Computed values

| Compound | Space group | Functional | Result |
|---|---|---|---|
| ZrAuAl | P63mc | DFT (r2SCAN) | enthalpy of formation -0.70 eV per atom |
| Mg2N6TaZr3 | C2/m | DFT (r2SCAN) | ε′(633 nm) -5.1; imaginary part of the dielectric function at 633 nm 5.1 |